Task: estimate the PET-MAD-S 1.6 (machine-learned potential) result for Cu3Sc3SiSe8 [P-4].
Answer: elastic constant C44 12.60 GPa, Poisson's ratio (Hill average) 0.410, longitudinal speed of sound in a polycrystal 3.716 km/s, transverse speed of sound in a polycrystal 1.453 km/s and elastic Debye temperature 168.5 K

Q: What does DFT (PBEsol) give for Mn₃AlB₄ [#47] (+2% biaxial strain in the (001) plane, other dimensions held)?
A: The magnetic moment is 0.28 μB per atom.

Q: What does r2SCAN meta-GGA give for Y₃Mg₃IrCuAg [#174]?
A: The interband ε2 (0.5 eV) is 86, the interband ε2 (0.75 eV) is 62, the interband ε2 (1 eV) is 38, the interband ε2 (1.25 eV) is 21, the interband ε2 (1.5 eV) is 22 and the interband ε2 (2 eV) is 16.

Q: What does DFT (PBEsol) give for Au2MnRhS4 [P2] (1 + 1 superlattice)?
A: The computed band gap is 0.00 eV.

Task: estimate the r2SCAN with HSE06 band edges result for the point defect Fe_{Cu} in Cu₂WO₄ [#2] (site 2i at 0.22 0.7 0.4).
Answer: transition level above valence band (+1/0) 1.55 eV, transition level below conduction band (+1/0) 0.78 eV, transition level above valence band (0/-1) 2.30 eV and transition level below conduction band (0/-1) 0.04 eV

Q: What does r2SCAN meta-GGA give for CoNiFeCu [Pmm2]?
A: The density of states within about 0.2 eV of the Fermi level is 0.657 states/eV per atom, the spin polarisation near the Fermi level is -53.31 % and the largest spin moment on one atom is 2.885 μB.

Task: estimate the r2SCAN meta-GGA result for the SrMgHf₂O₆ (112) surface [#137].
Answer: surface energy 1.72 J/m²

Task: estimate the r2SCAN meta-GGA result for InAlSb2 [I-42d].
Answer: powder d 123 pm/V, largest d with pump and harmonic polarised alike 168 pm/V and Miller ratio 0.092 pm/V

Q: What does r2SCAN meta-GGA give for Tl₆PoO₆ [#148]?
A: The r2SCAN gap without the coupling is 1.54 eV.

Q: What does r2SCAN meta-GGA give for BaZn₂Ga [#38]?
A: The electrons per atom (filled shells, Ga 4p) is 3.2 and the band centre from the Fermi level (filled shells, Ga 4p) is -2.46 eV.

Q: What does G0W0 with spin-orbit coupling give for Bi₄Nb₂O₁₁ [#2]?
A: The computed band gap is 3.72 eV.

Q: What does r2SCAN with spin–orbit coupling give for SrGaAs [#62] (remark: The undoped crystal's own electrons and holes change the coefficient by 10 μV/K or more up to 10²⁰ per cm³ at 300 K, up to 10²⁰ at 600 K and up to 10²⁰ at 900 K, and the second set's often at heavier doping and lower temperature too. Those values hang on the overlap, and on giving electrons and holes the same relaxation time. r2SCAN can close a real gap. HSE06 gives these bands no gap)?
A: The undoped conductivity over relaxation time (300 K) is 15 ×10¹⁸ per Ω m s, the undoped conductivity over relaxation time (600 K) is 21 ×10¹⁸ per Ω m s and the undoped conductivity over relaxation time (900 K) is 28 ×10¹⁸ per Ω m s.

Task: estimate the r2SCAN meta-GGA result for NiCuZn6 [I4/mmm].
Answer: volume 13.0 Å³ per atom

Q: What does BEEF-vdW give for InGaBi₂S₂ [#8]?
A: The electron effective mass is 0.18 electron masses.

Q: What does r2SCAN meta-GGA give for Ca₂GaGe₃ [#69]?
A: The reflectance (450 nm) is 50 %, the reflectance (550 nm) is 45 %, the reflectance (633 nm) is 43 % and the reflectance (650 nm) is 44 %.

Q: What does r2SCAN+D3 give for HgCdTe₂ [#33]?
A: The bulk modulus is 42 GPa, the shear modulus is 13 GPa and the Young's modulus is 36 GPa.